{"formula": "CoPdZr4", "sg": "P4/mmm", "xc": "SevenNet-l3i5 (machine-learned potential)", "remark": "without LO-TO splitting", "maximum zone-center phonon frequency (no LO-TO splitting) [cm-1]": 222}
{"formula": "HfS4U", "sg": "Imma", "xc": "r2SCAN+rVV10", "number of electrons in occupied 6d states per U atom": 2.3, "number of electrons in occupied 5f states per U atom": 2.9, "barycentre of the filled part of the U 5f band referenced to the Fermi energy [eV]": -1.16, "number of electrons in occupied 5d states per Hf atom": 2.6, "number of electrons in occupied 3p states per S atom": 4.5, "barycentre of the filled part of the S 3p band referenced to the Fermi energy [eV]": -3.30}